Calculated properties

Formula	Symmetry	Method	Result
Hf3CoPd2Al3	P-62m	r2SCAN	E_above_hull 31 meV per atom; atomization energy per atom 5.42 eV atom⁻¹; DOS(E_F) 0.65 per eV per atom; Sommerfeld constant without mass enhancement 13.68 mJ/(mol K²); ρ_calc 9.86 g/cm3; energy of formation including the spin-orbit interaction -0.663 eV atom⁻¹
ordered Hf0.75Zr0.25Co2	R3m	r2SCAN	E_above_hull 32 meV per atom; atomization energy per atom 5.48 eV atom⁻¹; DOS(E_F) 0.46 per eV per atom; Sommerfeld constant without mass enhancement 3.27 mJ/(mol K²); ρ_calc 11.08 g/cm3; energy of formation including the spin-orbit interaction -0.264 eV atom⁻¹
La12Fe6In	Im-3	r2SCAN	E_above_hull 148 meV per atom; atomization energy per atom 4.02 eV atom⁻¹; DOS(E_F) 0.97 per eV per atom; Sommerfeld constant without mass enhancement 43.3 mJ/(mol K²); ρ_calc 6.40 g/cm3
Y2Ni2Sn	P2/m	PBEsol+DMFT	Sommerfeld constant 8.275 mJ/(mol K²)